According to r2SCAN meta-GGA, Sr5Zn4Ga in P4/mmm has a states at the Fermi level per eV per atom of its element (Sr 4d) of 0.68, a states at the Fermi level per eV per atom of its element (Zn 3d) of 0.004, a states at the Fermi level per eV per atom of its element (Ga 4s) of 0.039 and a states at the Fermi level per eV per atom of its element (Ga 4p) of 0.72.